Calculations on Pt5CeSb in P-1, #2 with r2SCAN meta-GGA yield a net magnetic moment of 0.00 μB/formula unit.
Calculations on Gd2GeO5 in C2/c, #15 with r2SCAN meta-GGA yield a total magnetic moment per formula unit of 0.00 μB.
With r2SCAN meta-GGA, we obtain for Li3NaH4 in Pm-3m, #221 a net moment of 0.00 μB/formula unit.
With r2SCAN meta-GGA, we obtain for ZnCd2MgSe4 in I-4, #82 a total magnetic moment of 0.00 μB/formula unit.
With r2SCAN meta-GGA, we obtain for PaPtSi in P3m1 a magnetic moment of 0.00 μB per formula unit.
With r2SCAN meta-GGA, we obtain for Al7Si2N9 in Pnma a net moment per formula unit of 0.00 μB.
Calculations on KLaV2O6 in C2 with r²SCAN+U yield a total magnetic moment per formula unit of 0.00 μB.
With GGA-PBEsol, we obtain for V2TiWO8 in Cm, #8 (remark: another spin order may be lower) a net magnetic moment of 3.37 μB/formula unit.
Calculations on Cu3TaTeSe2S in Cm with HSE06+D3 yield a total magnetic moment per formula unit of 0.00 μB.
With r²SCAN+rVV10, we obtain for Y3PTe3 in P21/m, #11 a magnetic moment per formula unit of 0.00 μB.
Calculations on Hg2Ti2C in P63/mmc, #194 with r2SCAN meta-GGA yield a magnetic moment of 0.00 μB/formula unit.
Calculations on Al3KO5 in P212121, #19 with r2SCAN meta-GGA yield a magnetic moment of 0.00 μB per formula unit.
With r²SCAN+U, we obtain for BaYb2CoO5 in Pnma (remark: the magnetic order is undecided) a total magnetic moment per formula unit of 3.00 μB.
Calculations on SnEu2Cl6 in I4/mmm, #139 with r²SCAN+rVV10 (remark: the magnetic order is undecided) yield a magnetic moment of 13.98 μB per formula unit.
Calculations on V2Cr4Al3C3 in C2/c with r2SCAN meta-GGA yield a total magnetic moment per formula unit of 0.00 μB.
Calculations on PtCo2Fe in Pmmm, #47 with DFT-LDA (remark: another spin order may be lower) yield a total magnetic moment of 6.11 μB/formula unit.
Calculations on NaGeB3 in Pnnm, #58 with r2SCAN meta-GGA yield a magnetic moment of 0.00 μB/formula unit.
With r²SCAN+D4, we obtain for Ge3Te4 in R-3m a total spin moment of 0.00 μB per formula unit.
With r2SCAN meta-GGA, we obtain for Bi2CaO5 in Pbca, #61 a total spin moment per formula unit of 0.00 μB.
Calculations on NaCdAs in P63/mmc with r2SCAN meta-GGA yield a net moment per formula unit of 0.00 μB.
With optB88-vdW, we obtain for PbIrFeMo in R3m, #160 a magnetic moment of 0.00 μB/formula unit.
Calculations on PdNbTi2 in P4/mmm, #123 with r²SCAN+rVV10 yield a total spin moment of 0.00 μB per formula unit.
With r2SCAN meta-GGA, we obtain for half-Heusler CuMgSb a total magnetization of 0.00 μB per formula unit.
Calculations on MnPtSi in F-43m, #216 with GGA-PBE yield a magnetic moment of 3.07 μB/formula unit.